Ag2ZnTiTe4 (space group I-42m) was studied in r2SCAN meta-GGA, where its density equals 5.65 g/cm³, its energy above competing phases equals 98 meV/atom and its cohesive energy equals 3.01 eV/atom.

TmSbTe (space group P4/nmm) was studied in r2SCAN+rVV10, where its density equals 8.59 g/cm³, its energy above competing phases equals -30 meV/atom and its states at Fermi level equals 0.21 per eV per atom.

Within r2SCAN meta-GGA, Ni2SiAs (space group Pmn21) is found to have a density of 6.97 g/cm³, an energy above competing phases of 85 meV/atom and a states at Fermi level of 0.40 per eV per atom.

TiGeF6 (space group Cc) was studied in r2SCAN meta-GGA, where its density equals 3.33 g/cm³, its energy above competing phases equals -8 meV/atom and its cohesive energy equals 4.82 eV/atom.

Within DFT (PBEsol), BaRuGa3 (space group Pm-3m) is found to have a density of 6.73 g/cm³, an energy above competing phases of -39 meV/atom and a states at Fermi level of 0.55 per eV per atom.

Within r2SCAN meta-GGA, Mn2Sn3O8 (space group P63mc) is found to have a density of 5.96 g/cm³, an energy above competing phases of 76 meV/atom and a cohesive energy of 4.82 eV/atom.

Within r2SCAN meta-GGA, glassy Mo7B3 (remark: a learned potential made the glass) is found to have a density of 9.001 g/cm³, a mean coordination of 11.977, a mean bond length of 2.649 Å and a formation energy of -0.008 eV/atom.

Within r2SCAN meta-GGA, Pt6In2B (space group Fm-3m) (remark: elastically unstable) is found to have a density of 16.8 g/cm³.

LiMoO2 (space group R-3m) was studied in r2SCAN+U, where its density equals 5.51 g/cm³ and its energy above competing phases equals -33 meV/atom.

CaHfN2 (space group I41/amd) was studied in r2SCAN meta-GGA, where its density equals 7.948 g/cm³, its mean distance to the nearest neighbour equals 2.220 Å, its lattice constant a equals 4.655 Å, its lattice constant c equals 9.511 Å and its mean distance from the Hf site to its 6 nearest neighbours equals 2.284 Å.

LaCoC (space group P42/mmc) was studied in DFT (PBEsol), where its density equals 6.97 g/cm³, its energy above competing phases equals 107 meV/atom and its states at Fermi level equals 0.65 per eV per atom.

Sr2Zr7O16 (space group R-3) was studied in r2SCAN meta-GGA, where its density equals 5.57 g/cm³, its energy above competing phases equals -5 meV/atom and its cohesive energy equals 7.24 eV/atom.

Cs3K7Au2 (space group Cmmm) was studied in r2SCAN meta-GGA, where its density equals 2.13 g/cm³, its energy above competing phases equals 54 meV/atom, its cohesive energy equals 1.31 eV/atom and its states at Fermi level equals 0.76 per eV per atom.

Within r2SCAN+rVV10, Te-Si-Ge glass (23 at.% Si and 11 at.% Ge, balance Te) (remark: a learned potential made the glass) is found to have a density of 4.65 g/cm³.

Ti4Mn4N (space group Pmna) was studied in r2SCAN meta-GGA, where its density equals 5.82 g/cm³, its cohesive energy equals 4.59 eV/atom and its states at Fermi level equals 0.70 per eV per atom.

Within r2SCAN meta-GGA, SrCa3Cl8 (space group Pm-3m) is found to have a density of 2.62 g/cm³, an energy above competing phases of 40 meV/atom and a cohesive energy of 4.26 eV/atom.

Within r2SCAN meta-GGA, MgCuSb (space group I-4c2) is found to have a density of 5.90 g/cm³, an energy above competing phases of 59 meV/atom and a cohesive energy of 3.00 eV/atom.

Within r2SCAN meta-GGA, NaReSiO6 (space group C2/c) is found to have a density of 4.19 g/cm³, an energy above competing phases of 40 meV/atom and a cohesive energy of 5.66 eV/atom.

Within DFT (PBEsol), ZrO2 (space group Pnma) is found to have a density of 3.253 g/cm³, a mean distance to the nearest neighbour of 1.992 Å, a lattice constant a of 6.491 Å, a lattice constant b of 4.006 Å, a lattice constant c of 9.677 Å and a mean distance from the Zr site to its 5 nearest neighbours of 2.036 Å. Measurements on ZrO2 (α, monoclinic, P21/c) find a density of 5.68 g/cm³ (293 K).

Within r2SCAN+rVV10, Ni3GeS5 (space group Pmn21) is found to have a density of 4.55 g/cm³, an energy above competing phases of 33 meV/atom, a cohesive energy of 4.24 eV/atom and a states at Fermi level of 0.17 per eV per atom.

Within r2SCAN meta-GGA, Sc4MgAgIn2 (space group R-3m) is found to have a density of 5.16 g/cm³.

CuZn8 (space group I4/mmm) was studied in r2SCAN meta-GGA (remark: elastically unstable), where its density equals 7.86 g/cm³.

Within r2SCAN meta-GGA, K4MgAu7 (space group P-3m1) is found to have a density of 9.32 g/cm³, an energy above competing phases of 90 meV/atom, a cohesive energy of 2.74 eV/atom and a states at Fermi level of 0.29 per eV per atom.

Se-Te-As glass (28 at.% Te and 10 at.% As, balance Se) was studied in r2SCAN+rVV10, where its density equals 4.813 g/cm³, its mean coordination equals 2.207 and its mean bond length equals 2.520 Å.

C36 TiCo2 (space group P63/mmc) was studied in r2SCAN meta-GGA, where its density equals 7.37 g/cm³.

NpTi2O6 (space group C2/m) was studied in r2SCAN+U, where its density equals 6.37 g/cm³ and its energy above competing phases equals -12 meV/atom.

Ba2SO (space group Pmma) (P2/m chemical order, 50% hetero-pairs) was studied in HSE06 hybrid DFT, where its density equals 5.157 g/cm³ and its mean distance to the nearest neighbour equals 2.872 Å.

Within r2SCAN meta-GGA, Hf5Ga4 (space group Pnma) is found to have a density of 11.37 g/cm³, an energy above competing phases of 41 meV/atom, a cohesive energy of 5.32 eV/atom and a states at Fermi level of 0.76 per eV per atom.

MoFe4Ni (space group F-43m) was studied in r2SCAN meta-GGA, where its density equals 8.67 g/cm³.

amorphous Hf80Ta15Zr5 oxide was studied in r2SCAN+rVV10 (remark: a learned potential made the glass), where its density equals 9.18 g/cm³.

Within r2SCAN+rVV10, Nd2Zr3O8Cl2 (space group Pbcn) is found to have a density of 5.28 g/cm³ and an energy above competing phases of 117 meV/atom.

ZnIn2As2Te (space group Cc) was studied in r2SCAN meta-GGA, where its density equals 5.55 g/cm³ and its energy above competing phases equals 13 meV/atom.